{"formula": "AlGaAs2", "sg": "P21/m", "xc": "GGA-PBEsol", "unit cell volume [Å³]": 186.2, "number of formula units Z": 2, "volume per atom [Å³]": 23.28}
{"formula": "AgKO2", "sg": "Pmmm", "xc": "HSE", "cell volume V [Å³]": 64.30, "number of atoms in the cell": 4}
{"formula": "V2NiCaO5", "sg": "C2221", "xc": "r2SCAN+U", "volume of the conventional unit cell [Å³]": 374.4, "number of formula units Z": 4}
{"formula": "Ti2Si", "sg": "I4/mcm", "xc": "MS-B86bl", "volume of the conventional unit cell [Å³]": 187.4, "number of atoms in the cell": 12, "volume per atom [Å³]": 15.62}